Calculated properties

monoclinic Al2Be2S5 (space group C2)
functional: r2SCAN
formation energy from the elements: -1.21 eV atom⁻¹

Ge impurity in strained Si(001) under Sb (ε = −4%, Δμ_Sb = −0.04 eV)
functional: r2SCAN
γ: 0.399 J m⁻²
potential for clearing: -0.942 eV
distance to the nearest boundary in the phase diagram: 0.90 eV
E_seg: -0.0548 eV